Tl4Ce3InSe8 (R-3m) was studied in r2SCAN+rVV10, where its total DOS at the Fermi energy calculated with SOC equals 0.33 per eV per atom.
Ba6Au2AsI3 (C2/m) was studied in r2SCAN+rVV10, where its cell volume per atom equals 41 A^3/atom.
La2Cu4Zn5 (Fmmm) was studied in r²SCAN, where its ε2^inter(3 eV) equals 11 and its ε2^inter(5 eV) equals 7.5.
Within r²SCAN, Y2Ag2NpS6 (C2/m) is found to have a magnitude of the Np spin magnetic moment with spin-orbit coupling of 2.78 Bohr magnetons.